Formula, Symmetry, Functional, Conventional cell volume [Å³], Number of atoms in the cell
Sr4AgCu3, Pmm2, MACE-MPA-0 (machine-learned potential), 238.8, 8